Computed values

formula	space group	theory	remark	result
YF3	#71	MACE-MPA-0+D3(BJ) (machine-learned potential)	-	unit cell volume (Z = 4) 248.9 Å³
Ge2BiSb3Te8	#6	DFT-r2SCAN	-	unit cell volume (14 atoms) 439.8 Å³
Cs2LaBiTe4	#10	PBEsol+D3(BJ)	-	unit cell volume 309.8 Å³; number of atoms in the cell 8; volume per atom 38.73 Å³
Ni3Ag2Ge	#2	DFT-r2SCAN	-	unit cell volume (Z = 3) 241.0 Å³; volume per atom 13.39 Å³
BiOF	#186	r²SCAN+D3(BJ)-ATM	-	unit cell volume (6 atoms) 83.27 Å³
Y2CuPt	#225	DFT-PBEsol	-	unit cell volume 325.0 Å³; number of formula units Z 4
U2Mn3Si	#194	DFT (LDA)	doubtful	unit cell volume (12 atoms) 163.9 Å³; volume per atom 13.66 Å³
Lu5Ir3	#193	DFT-r2SCAN	-	unit cell volume (Z = 2) 345.1 Å³
AuCu2	C2/m	DFT-HSE06	-	unit cell volume (Z = 4) 167.4 Å³
CaLa2O2	#139	DFT-PBEsol	-	unit cell volume 293.9 Å³; number of atoms in the cell 10
Cu3GaTe4	Pmn21	DFT-r2SCAN	-	unit cell volume (Z = 2) 416.3 Å³
MoPt2	#71	DFT-PBEsol	-	unit cell volume (6 atoms) 89.16 Å³
PtTiO4	#109	DFT-r2SCAN	-	unit cell volume (24 atoms) 256.8 Å³
GeHf2O6	#5	DFT-PBE	-	unit cell volume 388.4 Å³; number of atoms in the cell 18
KAuTe2	#127	PET-OMAD-S (machine-learned potential)	-	unit cell volume (Z = 2) 256.0 Å³; volume per atom 32.00 Å³
Ta3Mo2Ru3B2	Amm2	DFT-r2SCAN	-	unit cell volume 272.2 Å³; number of atoms in the cell 20